Within DFT (PBEsol), tetragonal As5Ir5Ta4 (I-4) is found to have a unit cell volume (Z = 2) of 525.3 Å³ and a volume per atom of 18.76 Å³. hexagonal CTa (P-62m) was studied in PET-MAD-S 1.6 (machine-learned potential), where its unit cell volume (6 atoms) equals 73.07 Å³. Within r2SCAN+U, monoclinic Fe3O8P2 (P21/c) is found to have a cell volume of 336.7 Å³ and a number of atoms in the cell of 26. cubic Cs2F6NaRh (Fm-3m) was studied in LDA+U, where its unit cell volume equals 611.3 Å³ and its number of atoms in the cell equals 40. cubic Hf3O8Sn (P-43m) was studied in DFT (PBEsol), where its conventional cell volume (12 atoms) equals 130.3 Å³. MnFePtNi5 (Pmm2) was studied in PET-OMat-S (machine-learned potential), where its volume of the unit cell (8 atoms) equals 94.84 Å³. monoclinic MnO9Se3 (Cc) was studied in r2SCAN+U, where its volume of the unit cell (Z = 4) equals 820.0 Å³. Within r2SCAN+U, BaV2Cl6 (P-31m) is found to have a unit cell volume of 246.5 Å³ and a number of formula units Z of 1.